When F-43m GaSb(110) on I-42d AgAlTe2(110) is calculated with HSE06 (remark: not checked against measurements), the barrier height for holes going from GaSb to AgAlTe₂ is 0.82 eV and the barrier height for electrons going from AgAlTe₂ to GaSb is -0.49 eV. When ordered Sc₀.₂₅In₀.₃₇₅Ga₀.₃₇₅N in P3m1, no. 156 is calculated with r²SCAN, the lowest optical phonon frequency at Γ (imaginary shown as negative) is 42.67 1/cm. When Nb₂Tl₄S₁₁ in P1̄, no. 2 (lattice parameters and atomic positions from r2SCAN+rVV10) is calculated with PBE0, the computed minimum direct band gap is 2.57 eV. We ran r²SCAN on a (101̄)-oriented Rh₂RuCoLa₈ surface in P2/m, no. 10 (terminated by 2 La over 2 La and CoRuRh₂) and found that its outward relaxation of surface La atoms relative to the slab center is -0.17 angstrom. When WHf₂ in C2/m, no. 12 is calculated with r²SCAN, the ΔH_f is 0.06 eV per atom. When MnV₅Nb₂SiB₄ in I4cm, no. 108 is calculated with r²SCAN, the density is 6.52 g/cm3, the decomposition energy ΔE_d (compound minus competing phases) is 61 meV per atom, the atomization energy per atom is 6.00 eV per atom and the DOS at E_F is 0.28 per eV per atom. We ran r²SCAN on NaGeSb in P3m1 (remark: doubtful: the gap is so narrow that the bands may be inverted) and found that its m_e* is 0.21 m₀. When the Ba₀.₅Ca₀.₅TiO₃/La₀.₅Y₀.₅Al₀.₂₅Sc₀.₇₅O₃ interface grown on SrTiO₃(001) is calculated with a dielectric-dependent hybrid with spin–orbit coupling, the barrier height for holes going from Ba₀.₅Ca₀.₅TiO₃ to La₀.₅Y₀.₅Al₀.₂₅Sc₀.₇₅O₃ is 0.167 eV, the computed energy gap of Ba₀.₅Ca₀.₅TiO₃ is 3.390 eV and the computed energy gap of La₀.₅Y₀.₅Al₀.₂₅Sc₀.₇₅O₃ is 6.432 eV. When electron transport in ordered CuIn₀.₅Ga₀.₅O₂ in P3̄m1, no. 164 is calculated with r2SCAN with spin–orbit coupling (remark: The undoped crystal's own electrons and holes change the coefficient by 10 μV/K or more up to 10¹⁹ per cm³ at 900 K, and the second set's often at heavier doping and lower temperature too. Those values hang on the gap, and on giving electrons and holes the same relaxation time. r2SCAN usually makes a gap too narrow. HSE06 gives these bands a gap of 1.86 eV), the S (600 K, doping 1e+18 cm⁻³) is -486 μV K⁻¹, the S (600 K, doping 1e+19 cm⁻³) is -295 μV K⁻¹ and the S (600 K, doping 1e+20 cm⁻³) is -122 μV K⁻¹. We ran r²SCAN on Al2B6N5P3 in P3m1 and found that its computed minimum direct band gap is 1.208 eV. We ran r²SCAN on Al₄Cu₂La₃ in C2/m, no. 12 and found that its Im ε_inter at ħω = 3 eV is 9.9 and its Im ε_inter at ħω = 5 eV is 7.1. When NiCu₂GeTe₄ in I4̄2m, no. 121 is calculated with r2SCAN+rVV10, the Cu 3d orbital occupancy per atom is 9.8, the normalized first moment of the occupied Cu 3d projected density of states about E_F is -2.75 eV, the Ni 3d orbital occupancy per atom is 8.9, the normalized first moment of the occupied Ni 3d projected density of states about E_F is -1.79 eV, the Ge 4s orbital occupancy per atom is 1.5 and the normalized first moment of the occupied Ge 4s projected density of states about E_F is -9.21 eV. We ran r2SCAN+rVV10 on amorphous Ta–Si–O (22.7 at.% Ta, 6.8 at.% Si and 70.5 at.% O) (remark: a learned potential made the glass) and found that its density is 6.368 g/cm3, its Young's modulus of elasticity is 84.157 GPa, its mean number of nearest neighbours around a cation is 5.142, its average bond length is 1.884 angstrom and its ΔE_f is -3.000 eV per atom. When the (001) surface of RbK2LiGe2Si2 in Pnma is calculated with r²SCAN, the surface ionization energy is 2.40 eV. When CsYVBr6 in P312 is calculated with r2SCAN+U+rVV10, the ΔH_f is -1.80 eV per atom. When FePt5I12 in I-4m2 is calculated with r2SCAN+rVV10, the bulk modulus is 16 GPa.